Computed values

Task: estimate the PET-OMAD-S (machine-learned potential) result for AgCuAl$_{4}$ (P3m1).
Answer: unit cell volume 92.10 Å³, number of formula units Z 1 and volume per atom 15.35 Å³

Task: estimate the MACE-MPA-0 (machine-learned potential) result for Rb$_{2}$PdH$_{6}$ (Fm-3m).
Answer: unit cell volume 630.9 Å³ and number of atoms in the cell 36

Task: estimate the MACE-MPA-0 (machine-learned potential) result for Ir6AgNi (P-6m2).
Answer: conventional cell volume 114.9 Å³ and number of formula units Z 1

Q: What does PBE give for Na$_{2}$Au$_{2}$PbGe (Cm)?
A: The cell volume is 284.5 Å³ and the number of atoms in the cell is 12.